| Crystal | Space group | Theory | Result |
|---|---|---|---|
| Rb2ScPuSe4 | P2/m, No. 10 | r2SCAN+rVV10 | volume of the unit cell (Z = 1) 235.8 Å³; volume per atom 29.48 Å³ |
| CrTaO4 | Cmmm, No. 65 | r2SCAN+U+rVV10 | unit cell volume 129.5 Å³; number of atoms in the cell 12 |
| K2Te2S | Cc, No. 9 | r2SCAN+rVV10 | cell volume V (20 atoms) 659.8 Å³; volume per atom 32.99 Å³ |
| La2YCl3 | C2/m | r2SCAN+D3(BJ) | unit-cell volume 721.8 Å³; number of atoms in the cell 24 |
| CaAs2S3O | Cm, No. 8 | DFT (PBEsol) | unit cell volume (14 atoms) 310.7 Å³ |
| 4H-Ge | - | DFT-LDA | cell volume 174.4 Å³; number of atoms in the cell 8 |
| TaVW2 | P2/m | PET-OMat-S (machine-learned potential) | unit cell volume 127.9 Å³; number of formula units Z 2 |
| Ti2Cu7 | Fmmm, No. 69 | EAM (force field) | volume of the conventional unit cell (36 atoms) 478.3 Å³ |